DFT results

r2SCAN+rVV10 gives monoclinic Pu(SO4)(TeO3) (P2_1/c) an electron density of states mass of 18 m_e, an effective density of conduction states at 300 K of 1.9e+21 per cm³, a distance to the next conduction band of its spin of 0.00 eV, a distance to the conduction bottom of the other spin of 0.97 eV, a hole mass of 10 m_e and a hole mass within layers of 7.8 m_e.